First-principles data

compound & space group & case & theory & remark & result & expt. \\
\hline
orthorhombic ordered Cu$_{2}$Br$_{0.5}$Cl$_{2.5}$ & Pmmn & - & r2SCAN+U & - & calculated smallest direct band-gap energy E$_{g}$,dir 0.20 eV & - \\
monoclinic SrYAgSe$_{3}$ & P2$_{1}$/m & at 300 K & r2SCAN+rVV10 & - & phonon frequency below which 50% of the heat is carried for a grain size of 100 nm 44 1/cm; phonon frequency below which 90% of the heat is carried for a grain size of 100 nm 138 1/cm & - \\
rhombohedral TiNb$_{3}$O$_{6}$ & R-3 & O vacancy, site 18f at 0.03 0.21 0.67 & r2SCAN with HSE06 band edges & - & emission linewidth at 300 K for electron capture by the +1 charge state 0.33 eV & - \\
triclinic CuIn$_{3}$Te$_{5}$ & P1 & - & r2SCAN+rVV10 & - & enthalpy of formation -0.4 eV/atom & - \\
chalcopyrite CuInSe$_{2}$ & - & on the r2SCAN structure & DFT-HSE06 & - & calculated band gap 0.8 eV & band gap 1.03 eV \\
trigonal BaCaPt$_{2}$Sn$_{2}$ & P-3m1 & - & DFT-r2SCAN & - & interband ε$_{2}$ at 3 eV 6.6; interband ε$_{2}$ at 5 eV 6.6 & - \\
Ta3Zn & Pm-3n & on the lattice of Ta3Au & PET-MAD-S 1.6 (machine-learned potential) & - & bulk elastic modulus 131 GPa & - \\
wurtzite AlN & P6$_{3}$mc & Li–O complex (Li$_\text{Al}$–O$_\text{N}$) & DFT-HSE06 & shallow levels aren't counted & highest stable q 1 e; q$_{min}$ (most negative stable charge) -1 e & - \\
Zr3Co8Ga & P3m1 & - & DFT-r2SCAN & - & Zr-4d N(E$_{F}$) per eV per Zr atom 0.42; Co-3d N(E$_{F}$) per eV per Co atom 0.84; Ga-4s N(E$_{F}$) per eV per Ga atom 0.033; Ga-4p N(E$_{F}$) per eV per Ga atom 0.28 & - \\
orthorhombic Ca$_{3}$LaPt$_{2}$ & Pmc2$_{1}$ & - & DFT-r2SCAN & - & Ca-3d N(E$_{F}$) per eV per Ca atom 0.44; La-5d N(E$_{F}$) per eV per La atom 1.31; La-4f N(E$_{F}$) per eV per La atom 0.096; Pt-5d N(E$_{F}$) per eV per Pt atom 0.12 & - \\
orthorhombic CaHf$_{2}$N$_{3}$ & Immm & - & DFT-r2SCAN & metallic, and in good metals electrons carry most of the heat & K/G 2.21; P-wave velocity V$_{P}$ 5.46 km s⁻¹; shear-wave speed c$_{s}$ 2.90 km s⁻¹; average sound velocity 3.24 km s⁻¹; Debye temperature 400 K; minimum lattice thermal conductivity 1.1 W/m-K & - \\
triclinic Zn$_{3}$Sb$_{2}$ & P-1 & - & DFT-r2SCAN & - & D(E) averaged from about 0.2 eV below to about 0.2 eV above E$_{F}$ 0.026 states/eV per atom & - \\
orthorhombic Zn$_{2}$InPN$_{4}$ & Pmn2$_{1}$ & - & DFT-r2SCAN & - & electron Fröhlich coupling constant 0.640; electron polaron binding energy E$_{p}$ 51 meV; electron polaron effective mass 0.30 m0; average longitudinal optical (LO) phonon energy 79 meV & - \\
Ibam SiS2(110) on R3m BaTiO3(11-20) & - & - & r2SCAN+rVV10 with HSE06 band edges & - & valence band offset of SiS$_{2}$ with respect to BaTiO$_{3}$ -0.28 eV; conduction band offset of SiS$_{2}$ with respect to BaTiO$_{3}$ -0.07 eV & - \\
orthorhombic BiNb$_{2}$O$_{6}$F & Imma & - & DFT-r2SCAN & with spin-orbit coupling & formation energy with respect to competing phases 97 meV atom⁻¹ & - \\
tetragonal Ti$_{4}$Ag$_{3}$Hg & I4/mmm & - & MACE-MPA-0 (machine-learned potential) & - & lowest ω$_{opt}$(Γ) (< 0 if imaginary) 67.52 1/cm & - \\
tetragonal Au$_{2}$InGaSe$_{4}$ & I-42m & - & SevenNet-l3i5 (machine-learned potential) & - & lowest ω$_{opt}$(Γ) (< 0 if imaginary) -35.16 1/cm & - \\
Sc3Pt2 & R-3 & - & DFT-r2SCAN & - & lightness (L*) 77; CIELAB red-green coordinate a* 2; CIELAB b* (+ yellow, − blue) 12; C*$_{ab}$ 12 & - \\
monoclinic PbCd$_{2}$ZnF$_{8}$ & P2/m & - & DFT-r2SCAN & - & electron DOS effective mass 0.96 m0; conduction band effective density of states N$_{c}$ at 300 K 2.3e+19 per cm³; gap to the next-higher conduction band 1.90 eV; effective mass of holes 2.1 m0; valence-band density-of-states effective mass 3.4 m0; effective DOS N$_{v}$ (T = 300 K) 1.6e+20 per cm³ & - \\
V3CrMn & Cmcm & (001) surface, 8.1 Å film & r2SCAN+rVV10 & - & electron work function 4.9 eV & - \\
orthorhombic Hf$_{2}$N$_{2}$S & Immm & N antisite on the S site & DFT-HSE06 & - & (0/−1) acceptor level above the valence band 0.60 eV; (0/−1) acceptor level below the conduction band 2.60 eV & - \\
C15H14ClN3O5 & P-1 & - & r2SCAN+rVV10 & - & minimum C–C interatomic distance 1.38 Å; C–Cl nearest-neighbor distance 1.73 Å & - \\
monoclinic LaAsS & P2$_{1}$/m & - & r2SCAN+rVV10 & - & crystallographic density D$_{x}$ 5.68 g/cm3; formation energy with respect to competing phases -102 meV atom⁻¹; cohesive energy (E$_{coh}$) 5.38 eV/atom & - \\
orthorhombic MgInAsSe & Pmm2 & - & DFT-HSE06 & - & magnetization M 0.0 μB/atom & - \\